crystal, symmetry, case, theory, remark, result, measured
La4Pt2Pd2As3P, C2, -1% biaxial strain in the (001) plane, r2SCAN, -, lattice parameter a 8.610 angstrom; unit-cell edge length b 14.91 angstrom; c-axis length 9.247 angstrom; ρ_calc 8.941 g/cm3; mean nearest-neighbour distance 2.688 angstrom; minimum first-shell coordination distance d_min of As 2.502 angstrom, -
lithium samarium yttrium telluride Li3Sm2YTe6, C2/m, -, r2SCAN+rVV10 shifted to the HSE06 gap, -, index of refraction at 589 nm for light polarized perpendicular to the ab-plane 3.03; real part of the refractive index for E ∥ b at 589 nm 3.27; refractive index at 589 nm for light polarized along a 3.27, -
thallium silver scandium fluoride TlAg2ScF6, R-3, -, r2SCAN, -, electronic band gap at the r2SCAN level without SOC 3.80 eV, -
α-Bi2Ti4O11(20-1)/orthorhombic Sr3P4(010), -, -, r2SCAN+rVV10, -, ideal work of separation (W_sep) 0.91 J/m2; shortest distance across the interface 2.31 angstrom; interface dipole barrier 0.53 eV, -
calcium nickel germanide CaNi4Ge2, I4/mcm, -, r2SCAN, -, net magnetic moment μ 0.00 μB per atom, -
silver fluoride AgF, I4/mmm, -, HSE06, -, computed energy band gap 1.06 eV, AgF (Fm-3m): band gap 2.8 eV
Nb-Pd-Pt compound NbPd2Pt5, I4/mmm, -, r2SCAN, -, minimum niobium–platinum bond distance d_min 2.75 angstrom; shortest Pt–Pt bond length 2.75 angstrom; minimum palladium–platinum bond distance d_min 2.79 angstrom, -
Se2S, C2, +0.5% biaxial strain in the (010) plane, HSE06+D3, -, lowest Γ-point phonon frequency excluding acoustic modes (imaginary reported as negative) 84.53 cm^-1, -
titanium tantalum germanide TiTa5Ge3, R3, +0.8% biaxial strain in the (0001) plane, HSE06, -, computed energy band gap 0.00 eV, -
scheelite-type CaSeO4, -, electrons in the conduction band, r2SCAN + SOC, -, Seebeck coefficient S at T = 900 K and doping concentration 1e+18 cm⁻³ -566 μV/K; Seebeck coefficient S at T = 900 K and doping concentration 1e+19 cm⁻³ -369 μV/K; Seebeck coefficient S at T = 900 K and doping concentration 1e+20 cm⁻³ -184 μV/K; Seebeck coefficient S at T = 900 K and doping concentration 1e+21 cm⁻³ -73 μV/K, -
MnFe2Co3, P4/mmm, -, r2SCAN, "metallic, and in good metals electrons carry most of the heat", "K/G 1.64; P-wave velocity V_P 6.74 km/s; sound velocity v_T (shear mode) 3.91 km/s; mean sound speed 4.34 km/s; Debye temperature (Θ_D) 573 K; κ_L,min 1.6 W/mK", -
BiZnInS4, Imma, at 300 K, r2SCAN, -, Λ_median of heat-carrying phonons 80 nm; median heat-carrier speed 2.1 km/s; κ-weighted median phonon relaxation time 35 ps, -